DFT results

Mg17In12 (I-43m) / r²SCAN / G: 10.5 GPa / elastic modulus: 29.3 GPa / Poisson's ratio: 0.39 / density ρ: 4.43 g/cm³ / bulk modulus −V(∂P/∂V): 45.2 GPa / universal anisotropic index: 0.93
Sc3Rh4Bi (R-3m) / r²SCAN / G: 19.3 GPa / elastic modulus: 55.3 GPa / Poisson's ratio: 0.43 / density ρ: 9.17 g/cm³ / bulk modulus −V(∂P/∂V): 139 GPa / universal anisotropic index: 36
B2 IrAl / r²SCAN / G: 131 GPa / elastic modulus: 335 GPa
stannite Cu2HgSnSe4 (I-42m) / r²SCAN / G: 21.5 GPa / elastic modulus: 57.7 GPa / Poisson's ratio: 0.34 / density ρ: 6.41 g/cm³ / bulk modulus −V(∂P/∂V): 60.0 GPa / universal anisotropic index: 0.94; vs measured: density 6.47 g/cm³ (tetragonal, experimental density)
AgNbO(SeO3)2 (Cmcm) / r²SCAN+rVV10 / G: 38.4 GPa / elastic modulus: 92.2 GPa / Poisson's ratio: 0.20 / density ρ: 5.18 g/cm³ / bulk modulus −V(∂P/∂V): 46.2 GPa / universal anisotropic index: 2.4
Sc2SbTe (P4/mmm) / r²SCAN+rVV10 / G: 42.8 GPa / elastic modulus: 107 GPa / Poisson's ratio: 0.25 / density ρ: 5.61 g/cm³ / bulk modulus −V(∂P/∂V): 72.1 GPa / universal anisotropic index: 1.2
Ag2TiIn (Fm-3m) / r²SCAN / G: 24.2 GPa / elastic modulus: 67.3 GPa / Poisson's ratio: 0.39 / density ρ: 8.68 g/cm³ / bulk modulus −V(∂P/∂V): 103 GPa / universal anisotropic index: 36
NaCuMo2N4 (R-3m) / r²SCAN+rVV10 / G: 65 GPa / elastic modulus: 176 GPa
YbPd2Ge2 (I4/mmm) / r²SCAN / G: 30.7 GPa / elastic modulus: 83.9 GPa / Poisson's ratio: 0.37 / density ρ: 9.62 g/cm³ / bulk modulus −V(∂P/∂V): 103 GPa / universal anisotropic index: 0.44
CdZn4Te5 (P3m1) / r²SCAN / G: 22 GPa / elastic modulus: 56 GPa
CaNiCo2O6 (C2/m) / r²SCAN / G: 73 GPa / elastic modulus: 185 GPa
CuZnMnSnSe4 (I-4) / r²SCAN+rVV10 / G: 11.6 GPa / elastic modulus: 32.6 GPa / Poisson's ratio: 0.40 / density ρ: 5.23 g/cm³ / bulk modulus −V(∂P/∂V): 56.4 GPa / universal anisotropic index: 0.14
PuZn2 (Fd-3m) / r²SCAN / G: 41.0 GPa / elastic modulus: 103 GPa / Poisson's ratio: 0.25 / density ρ: 11 g/cm³ / bulk modulus −V(∂P/∂V): 69.8 GPa / universal anisotropic index: 0.12; vs measured: density 10.54 g/cm³ (Cu2Mg type, X-ray density)
Sc6PdTe2 (Pnma) / r²SCAN / G: 39 GPa / elastic modulus: 100 GPa
C22H24O16Sm2 (P-1) / r²SCAN+rVV10 / G: 12.2 GPa / elastic modulus: 32.3 GPa / Poisson's ratio: 0.32 / density ρ: 2.26 g/cm³ / bulk modulus −V(∂P/∂V): 28.1 GPa / universal anisotropic index: 5.3
NaLi3CaC18As (P3m1) / r²SCAN / G: 89 GPa / elastic modulus: 215 GPa
TbBi2O4Cl (P4/mmm) / r²SCAN / G: 40.5 GPa / elastic modulus: 103 GPa / Poisson's ratio: 0.28 / density ρ: 8.35 g/cm³ / bulk modulus −V(∂P/∂V): 69.5 GPa / universal anisotropic index: 2.0
MnCo4Ge6 (I-42m) / r²SCAN / G: 72.5 GPa / elastic modulus: 187 GPa / Poisson's ratio: 0.29 / density ρ: 7.61 g/cm³ / bulk modulus −V(∂P/∂V): 146 GPa / universal anisotropic index: 0.65
Sc2Zr3Fe2 (C2/m) / r²SCAN / G: 36.2 GPa / elastic modulus: 95.2 GPa / Poisson's ratio: 0.32 / density ρ: 5.68 g/cm³ / bulk modulus −V(∂P/∂V): 86.0 GPa / universal anisotropic index: 0.30
NiSnTe (Pmn21) / r²SCAN / G: 45.9 GPa / elastic modulus: 117 GPa / Poisson's ratio: 0.27 / density ρ: 7.82 g/cm³ / bulk modulus −V(∂P/∂V): 85.7 GPa / universal anisotropic index: 0.87
LaZn2Al2 (I4/mmm) / r²SCAN / G: 55 GPa / elastic modulus: 135 GPa
Sc5BSe4 (I4/m) / r²SCAN / G: 57.9 GPa / elastic modulus: 141 GPa / Poisson's ratio: 0.22 / density ρ: 4.70 g/cm³ / bulk modulus −V(∂P/∂V): 83.6 GPa / universal anisotropic index: 0.22
Hf3Zr2Co2 (C2/m) / r²SCAN / G: 48.7 GPa / elastic modulus: 128 GPa / Poisson's ratio: 0.32 / density ρ: 10.4 g/cm³ / bulk modulus −V(∂P/∂V): 116 GPa / universal anisotropic index: 0.12
ferric titanate (C2/m) / r²SCAN+U / G: 40 GPa / elastic modulus: 106 GPa